MgLaRu₂Ge₂ (P4mm) was studied in r²SCAN+rVV10, where its energy of formation equals -0.57 eV per atom.

F on S's site in Mg4Te3S (Pmn21) was studied in r²SCAN+rVV10 with HSE06 band edges, where its transition level above valence band (+1/0) equals 2.23 eV, its transition level below conduction band (+1/0) equals 1.10 eV, its transition level above valence band (0/-1) equals 2.45 eV and its transition level below conduction band (0/-1) equals 0.89 eV.

Within optPBE-vdW, Pt₅Ge (Cmmm) (remark: doubtful: it includes the strain energy of another functional's geometry) is found to have an energy of formation of -0.07 eV per atom.

Within r²SCAN + spin-orbit coupling, LuIrSi (Pnma) (remark: The undoped crystal's own electrons and holes change the coefficient by 10 μV/K or more up to 10²¹ per cm³ at 300 K, up to 10²¹ at 600 K and up to 10²¹ at 900 K, and the second set's often at heavier doping and lower temperature too. Those values, of which some even have their sign reversed, hang on the overlap, and on giving electrons and holes the same relaxation time. HSE06 gives these bands no gap) is found to have a undoped conductivity over relaxation time (c, 300 K) of 110 ×10¹⁸ per Ω m s, a undoped conductivity over relaxation time (c, 600 K) of 110 ×10¹⁸ per Ω m s and a undoped conductivity over relaxation time (c, 900 K) of 110 ×10¹⁸ per Ω m s.

Ba₂PdIrO₆ (I4/m) was studied in r2SCAN, where its energy above hull equals 52 meV/atom, its cohesive energy equals 4.95 eV/atom, its density equals 7.86 g/cm³ and its formation energy with spin-orbit coupling equals -1.730 eV/atom.

Within r2SCAN, HfNi₂Al₅ (I4/mmm) is found to have a mean Bader charge (Hf) of 0.72 e, a mean Bader charge (Ni) of -2.30 e and a mean Bader charge (Al) of 0.78 e.

Within r2SCAN, ScGaSi (C2/m) is found to have an absorption of a small sphere in water (400 to 700 nm) of 12 μm²/μm³ and an absorption of a small sphere in water (700 to 1350 nm) of 4.3 μm²/μm³.

Within PET-OMAD-S (machine-learned potential), CaSiAs₂ (I4̄2d) is found to have a volume of 23.6 Å³ per atom.

Within mBJ, NaLi₂MoF₆ (R3̄) (+1.5% uniaxial strain along [0001]) is found to have a net moment of 0.30 μB per atom.

Within SevenNet-0 (machine-learned potential), cadmium gallium oxide (R3m) is found to have a bulk modulus of 155 GPa.

Within r2SCAN, Ba₃SrRu₂O₉ (P3̄m1) is found to have a mean phonon frequency (Ba) of 91 cm-1, a mean phonon frequency (Sr) of 183 cm-1, a mean phonon frequency (Ru) of 260 cm-1 and a mean phonon frequency (O) of 377 cm-1.

TaVIrPt (Pmmm) was studied in r2SCAN, where its permittivity at 633 nm (ε1) equals 7.9 and its permittivity at 633 nm (ε2) equals 26.

Within r2SCAN, CoAlGe (P4/nmm) (+1% biaxial strain in the (110) plane) is found to have a strain normal to the (110) plane of -0.640 %.

The 119Sn Mössbauer spectrum of Ag2AuSn2 (P-1) was studied in r2SCAN, where its isomer shift against CaSnO3 or SnO2 (Sn) equals 2.35 mm/s, its quadrupole splitting (Sn) equals 0.37 mm/s, its field gradient Vzz (Sn) equals -4.26 ×10²¹ V/m² and its field gradient's asymmetry (Sn) equals 0.49.

F on O's site in Cs3LiTi7O16 (P1) (site 1a at 0.15 0.44 0.23) was studied in r²SCAN with HSE06 band edges (remark: further charges may be stable; Its formation energy is below zero at every Fermi level, so either the crystal takes up this defect in bulk, or a competing phase that would limit it isn't listed), where its zero phonon line (hole capture at charge 0) equals 3.68 eV, its relaxation energy (hole capture at charge 0) equals 0.93 eV, its mean phonon energy (hole capture at charge 0) equals 80 meV, its lower bound on the Huang Rhys factor (hole capture at charge 0) equals 11.5, its classical barrier to nonradiative capture (hole capture at charge 0) equals 2.05 eV and its emission peak if radiative (hole capture at charge 0) equals 2.75 eV.

Within TM, Cd₂SnPbAs₂Sb₂ (C2) is found to have a density of states within about 0.4 eV of the Fermi level of 0.144 states/eV per atom.